With HSE06, we obtain for a substitutional In impurity at the Si site in SiNO glass (atomic ratio Si:N:O = 36.4:18.2:45.5) (site-averaged) (remark: this method missed its lab check in oxides; a learned potential made the glass; HSE06 spreads holes too much in silica) a vertical level above valence band (charge 0 to -1) of 2.62 eV, a vertical level below conduction band (charge 0 to -1) of 3.03 eV, a vertical level above valence band (charge -2 to -1) of 3.23 eV and a vertical level below conduction band (charge -2 to -1) of 2.26 eV.

With HSE06, we obtain for a substitutional vanadium impurity at the Al site in LaAlO glass (atomic ratio La:Al:O = 20:20:60) (site-averaged) (remark: this method missed its lab check; a learned potential made the glass) a vertical level above valence band (charge +2 to +1) of 3.20 eV, a vertical level below conduction band (charge +2 to +1) of 2.07 eV, a vertical level above valence band (charge +1 to +2) of 0.33 eV, a vertical level below conduction band (charge +1 to +2) of 4.94 eV, a vertical level above valence band (charge +1 to 0) of 4.36 eV and a vertical level below conduction band (charge +1 to 0) of 0.91 eV.

Calculations on a substitutional S impurity at the O site in TaO glass (atomic ratio Ta:O = 28.6:71.4) (site-averaged) with HSE06 (remark: this method missed its lab check; a learned potential made the glass; only 3 of 6 sites gave a value) yield a vertical level above valence band (charge +1 to +2) of 0.17 eV and a vertical level below conduction band (charge +1 to +2) of 4.67 eV.

Calculations on a substitutional Ge impurity at the Si site in HfSiNO glass (atomic ratio Hf:Si:N:O = 18.2:18.2:18.2:45.5) (site-averaged) with HSE06 (remark: this method missed its lab check in oxides; a learned potential made the glass) yield a vertical level above valence band (charge -1 to 0) of 1.60 eV, a vertical level below conduction band (charge -1 to 0) of 2.83 eV, a vertical level above valence band (charge -1 to -2) of 4.17 eV, a vertical level below conduction band (charge -1 to -2) of 0.29 eV, a vertical level above valence band (charge -2 to -1) of 1.39 eV and a vertical level below conduction band (charge -2 to -1) of 2.95 eV.

With HSE06, we obtain for a substitutional Ru impurity at the Nb site in NbO glass (atomic ratio Nb:O = 28.6:71.4) (site-averaged) (remark: this method missed its lab check; a learned potential made the glass) a vertical level above valence band (charge -3 to -2) of 2.86 eV and a vertical level below conduction band (charge -3 to -2) of 1.45 eV.

With HSE06, we obtain for a substitutional Se impurity at the O site in ZrO glass (atomic ratio Zr:O = 33.3:66.7) (site-averaged) (remark: this method missed its lab check; a learned potential made the glass) a vertical level above valence band (charge +2 to +1) of 4.77 eV, a vertical level below conduction band (charge +2 to +1) of 0.43 eV, a vertical level above valence band (charge +1 to +2) of 0.66 eV, a vertical level below conduction band (charge +1 to +2) of 4.55 eV, a vertical level above valence band (charge +1 to 0) of 3.30 eV and a vertical level below conduction band (charge +1 to 0) of 1.91 eV.

Calculations on a substitutional Cd impurity at the Al site in AlHfO glass (atomic ratio Al:Hf:O = 25:12.5:62.5) (site-averaged) with HSE06 (remark: this method missed its lab check; a learned potential made the glass; only 3 of 6 sites gave a value) yield a vertical level above valence band (charge 0 to -1) of 2.45 eV and a vertical level below conduction band (charge 0 to -1) of 3.41 eV.